{"formula": "R-3c LaCuO3(01-12) on a P4/nmm SmSF(001) substrate", "xc": "r2SCAN+rVV10 with HSE06 band edges", "remark": "this method failed a lab check: a barrier's change between two metals on one substrate; 4f levels left out", "barrier height Φ_Bn [eV]": 1.85, "barrier height Φ_Bp [eV]": 0.189}
{"formula": "Fm-3m LaMg3(110) on a P63mc AlN(11-20) substrate", "xc": "r2SCAN+rVV10 with HSE06 band edges", "remark": "this method failed a lab check: a barrier's change between two metals on one substrate", "barrier height Φ_Bn [eV]": 2.63, "barrier height Φ_Bp [eV]": 3.01}